First-principles data

HgC4H10S2 (space group C2/c) by r2SCAN+D4 → net magnetic moment 0.00 μB/formula unit
Mo5O14Cl2 (space group Cm) by r2SCAN+rVV10 → net magnetic moment 0.00 μB/formula unit
Pr2Cu2GeSn (space group P-6m2) by DFT (LDA) (remark: another spin order may be lower) → net magnetic moment 4.16 μB/formula unit
Sr$_2$Ga$_3$Si$_4$ (space group P$\bar{3}$m1, no. 164) by DFT-r2SCAN → net magnetic moment 0.00 μB/formula unit
SrInRuO$_5$ (space group P2$_1$2$_1$2$_1$, no. 19) by DFT-r2SCAN → net magnetic moment 0.00 μB/formula unit
hexagonal zirconium monoxide by DFT-PBE → net magnetic moment 0.00 μB/formula unit
Ba2GeSiP4 (space group I-4) by DFT-r2SCAN → net magnetic moment 0.00 μB/formula unit
Cr6Sb8O25 (space group P-1) by r2SCAN+U → net magnetic moment 0.00 μB/formula unit
CaNi$_4$P$_3$ (space group P4/mmm, no. 123) by DFT-r2SCAN → net magnetic moment 0.00 μB/formula unit
Li$_3$SbS$_3$ (lithium thioantimonite) (space group Pna2$_1$, no. 33) by DFT-r2SCAN → net magnetic moment 0.00 μB/formula unit
Ta$_3$Se$_4$ (space group C2/m, no. 12) by DFT-r2SCAN → net magnetic moment 0.00 μB/formula unit
Hf$_8$C$_5$ (space group R$\bar{3}$m, no. 166) by DFT-r2SCAN → net magnetic moment 0.00 μB/formula unit